Computed values

compound; symmetry; method; result
In₉Pt₄La₁₁; Cmmm, No. 65; r²SCAN; "volume of the conventional unit cell (48 atoms) 1354 Å³; volume per atom 28.21 Å³"
Fe₃U₂Si; P6₃/mmc, No. 194; GGA-PBEsol; "unit-cell volume 163.2 Å³; number of atoms in the cell 12"
Hg₃CdTe₄; I-42m, No. 121; PET-OMAD-S (machine-learned potential); "unit cell volume 552.8 Å³; number of formula units Z 2"
PdLaGe; P6₃/mmc, No. 194; GGA-PBE; conventional cell volume (Z = 2) 140.0 Å³
Sc3Al2N5; C2/m; GGA-PBEsol; "unit cell volume 201.8 Å³; number of formula units Z 2"
HfInGa2; P-4m2; r²SCAN; "unit-cell volume (Z = 6) 463.9 Å³; volume per atom 19.33 Å³"
W₃CrC₂N₂; Fmm2, No. 42; GGA-PBE; "volume of the conventional unit cell 315.2 Å³; number of atoms in the cell 32"
AuAg; P4/mmm, No. 123; GGA-PBE; "volume of the conventional unit cell (2 atoms) 35.96 Å³; volume per atom 17.98 Å³"
Pa₂RbAs₃; P-3m1, No. 164; GGA-PBE; "cell volume 173.8 Å³; number of formula units Z 1"
Au₈ZnAg₇F₃₂; I422, No. 97; PBE0; unit cell volume (96 atoms) 1462 Å³
MoBeGe; Cmcm; r²SCAN; "unit-cell volume (Z = 4) 150.5 Å³; volume per atom 12.54 Å³"
NbTiC₂; I4₁/amd, No. 141; GGA-PBEsol; unit cell volume (16 atoms) 167.7 Å³
BaSrSn4As4; P2/m; rVV10; "unit cell volume 302.4 Å³; number of formula units Z 1; volume per atom 30.24 Å³"
GaMo₂C; C2/m, No. 12; r²SCAN; "cell volume (Z = 2) 107.8 Å³; volume per atom 13.47 Å³"
PbCo₆Y₁₂; Im-3, No. 204; r²SCAN; unit-cell volume (Z = 2) 924.9 Å³
ZrHf₅Se₃; R3, No. 146; LDA; "conventional cell volume (hexagonal axes) 542.7 Å³; number of atoms in the cell 27"
VP₄ (vanadium tetraphosphide); C2/c, No. 15; r²SCAN; "cell volume V 314.0 Å³; number of atoms in the cell 20"
Fe₁₀Mo₂Tm; Immm, No. 71; GGA-PBE; "conventional cell volume 341.4 Å³; number of formula units Z 2; volume per atom 13.13 Å³"
ZnLiGe; P-6m2, No. 187; r²SCAN; "unit cell volume 144.8 Å³; number of formula units Z 3; volume per atom 16.09 Å³"
CoPt2Cu; P4/mmm; optPBE-vdW; unit cell volume (Z = 1) 55.49 Å³
TlTe₂; I4/mmm, No. 139; r2SCAN+rVV10; "unit cell volume 218.5 Å³; number of atoms in the cell 6"
Sn₂CaN₂; P-3m1, No. 164; optB86b-vdW; "unit-cell volume 88.35 Å³; number of formula units Z 1; volume per atom 17.67 Å³"
Rb2Li2Mg3H5F5; Immm; r2SCAN+rVV10; unit cell volume (34 atoms) 399.5 Å³
SnZrHfS₆; P3m1, No. 156; GGA-PBEsol; "unit cell volume 188.0 Å³; number of formula units Z 1"